Simulation summary

When orthorhombic W6MoCr [Cmmm] is calculated with r2SCAN meta-GGA, the bulk modulus is 299 GPa.
When tetragonal Ta5Mn4Ni [P4/mmm] is calculated with MACE-MPA-0 (machine-learned potential), the bulk modulus is 231 GPa.
When orthorhombic La4Ir3Cu [Pmm2] is calculated with r2SCAN meta-GGA, the bulk modulus is 81 GPa.
When trigonal PdPt2Te6 [P-31m] is calculated with r2SCAN+rVV10, the bulk modulus is 58 GPa.
We ran r2SCAN meta-GGA on ZrCuZn2 [Cmcm] and found that its bulk modulus is 126 GPa.
We ran r2SCAN+rVV10 on orthorhombic Nb5B6 [Cmmm] and found that its bulk modulus is 283 GPa.
We ran DFT (PBEsol) on hexagonal YNiGe [P63/mmc] and found that its bulk modulus is 107 GPa.
When Y7MgZr8N16 [P-1] is calculated with r2SCAN meta-GGA, the bulk modulus is 213 GPa.